CdInGaSiAs4 (I-4) | PBEsol0 | unit cell volume (Z = 2) 383.1 Å³ | volume per atom 23.94 Å³
MgSnO3 (R3c) | DFT-LDA | unit cell volume (hexagonal axes, Z = 6) 326.1 Å³ | volume per atom 10.87 Å³
KZnAs (P63/mmc) | HSE06 hybrid DFT | unit cell volume 160.7 Å³ | number of atoms in the cell 6
Ti3TaN (C2/m) | r2SCAN meta-GGA | unit cell volume (Z = 4) 293.4 Å³ | volume per atom 14.67 Å³
Al4TeSeS2 (P3m1) | PET-OMAD-S+D3(BJ) (machine-learned potential) | unit cell volume 183.8 Å³ | number of formula units Z 1
IrGa (Pnma) | PET-OMat-S (machine-learned potential) | unit cell volume 122.0 Å³ | number of atoms in the cell 8
CdZn2Te3 (P3m1) | DFT (PBEsol) | unit cell volume (Z = 1) 183.7 Å³
ferroelectric lithium niobate | DFT (PBEsol) | unit cell volume (hexagonal axes) 315.2 Å³ | number of formula units Z 6
copper aluminum disulfide (R-3m) | PET-OMat-S (machine-learned potential) | unit cell volume (hexagonal axes, Z = 3) 226.4 Å³
4H-germanium | GFN1-xTB (tight binding) | unit cell volume (8 atoms) 195.1 Å³ | volume per atom 24.38 Å³
β-Si3N4 (P63/m) | DFT (PBE) | unit cell volume 150.2 Å³ | number of formula units Z 2 | volume per atom 10.73 Å³
CuPt-ordered In2PAs (R3m) | DFT (PBE) | unit cell volume (hexagonal axes) 335.9 Å³ | number of formula units Z 3
Ni6CuO8 (Fm-3m) | PBE+U | unit cell volume (Z = 4) 588.0 Å³
TaNb4 (I4/m) | DFT (PBEsol) | unit cell volume 175.3 Å³ | number of atoms in the cell 10 | volume per atom 17.53 Å³
heptachromium tricarbide (Pnma) | HSE06 hybrid DFT | unit cell volume 441.2 Å³ | number of atoms in the cell 40
Ba2LaRhO6 (Fm-3m) | DFT (PBEsol) | unit cell volume (Z = 4) 612.3 Å³
HfTiC2 (P4/mmm) | PW91 | unit cell volume 46.07 Å³ | number of formula units Z 1
La2IrSi3 (P6/mmm) | r²SCAN+rVV10 | unit cell volume 258.5 Å³ | number of formula units Z 2 | volume per atom 21.54 Å³
Si6Sn3GeC2 (P3) | DFT (PBEsol) | unit cell volume 229.6 Å³ | number of formula units Z 1
Na3LiI4 (R-3m) | DFT (PBE) | unit cell volume (hexagonal axes) 788.7 Å³ | number of formula units Z 3 | volume per atom 32.86 Å³
Li2NbBiO6 (R3) | DFT (PBEsol) | unit cell volume (hexagonal axes) 713.9 Å³ | number of atoms in the cell 60
MoNiB (Pnma) | r2SCAN meta-GGA | unit cell volume 122.4 Å³ | number of atoms in the cell 12
TlPb (R-3m) | PET-OMat-S (machine-learned potential) | unit cell volume (hexagonal axes) 189.3 Å³ | number of atoms in the cell 6
RbNa3Ag8 (P3m1) | r2SCAN meta-GGA | unit cell volume 264.6 Å³ | number of formula units Z 1
NbCuGa (I4/mmm) | r2SCAN meta-GGA | unit cell volume (Z = 4) 177.8 Å³
MnTcCl5 (C2/m) | r²SCAN+U+rVV10 | unit cell volume 650.2 Å³ | number of atoms in the cell 28 | volume per atom 23.22 Å³
Sr2CaPbTe4 (P2/m) | MACE-MPA-0 (machine-learned potential) | unit cell volume 288.8 Å³ | number of atoms in the cell 8
ScTi3N4 (Cmmm) | DFT-LDA | unit cell volume 151.2 Å³ | number of atoms in the cell 16 | volume per atom 9.450 Å³
Zr3MoN6 (Cmc21) | DFT (PBEsol) | unit cell volume (40 atoms) 486.5 Å³
HfWC2 (P4/mmm) | PET-MAD-S 1.6 (machine-learned potential) | unit cell volume 44.58 Å³ | number of atoms in the cell 4
Mg2Ge2PSbAs2 (C2) | PBEsol+D3 | unit cell volume 404.8 Å³ | number of atoms in the cell 16 | volume per atom 25.30 Å³
Cd3Hg5S6Se2 (P3m1) | SG4 | unit cell volume 417.2 Å³ | number of atoms in the cell 16